{"compound": "tetragonal Ba3 Mo2 O7", "space_group": "I4/mmm", "system": "(100) surface plane, top layer Ba3 Mo2 O7, then Ba3 Mo2 O7, from the bulk band edges", "method": "r²SCAN+U", "surface ionization potential [eV]": 2.77}
{"compound": "SrMnF4", "space_group": "I41/a", "system": "(112) surface, ending in F over 2 F, from the bulk band edges", "method": "r²SCAN+U", "surface ionization potential [eV]": 6.35}
{"compound": "ordered SnS0.5Se0.5", "system": "2D form, isotropic in-plane strain of +2.25%", "method": "WC", "ionization potential [eV]": 4.60}
{"compound": "orthorhombic B3 La1 Mg1 O7", "space_group": "Cmme", "system": "(221) surface plane, top layer a half-occupied layer of O, then B, from the bulk band edges", "method": "hybrid DFT (HSE06)", "surface ionization potential [eV]": 8.07}
{"compound": "monoclinic Fe1 O7 P2 Sr1", "space_group": "P2_1/c", "system": "(011) surface plane, top layer Sr, then a half-occupied layer of O, Fe and O, from the bulk band edges", "method": "r²SCAN+U", "surface ionization potential [eV]": 4.38}
{"compound": "C12H8MnN4S2", "space_group": "C2/c", "system": "(001) surface, ending in S over C and H, from the bulk band edges", "method": "hybrid DFT (HSE06)", "surface ionization potential [eV]": 6.97}
{"compound": "Ba3LaInO6", "space_group": "R-3c", "system": "(12-32) surface, ending in half a plane of La2O2 over O, Ba and 2 O, from the bulk band edges", "method": "hybrid DFT (HSE06)", "surface ionization potential [eV]": 4.55}
{"compound": "cubic Al2 F12 Sr3", "space_group": "Ia-3d", "system": "(100) surface plane", "method": "DFT (r2SCAN)", "surface ionization potential [eV]": 7.70}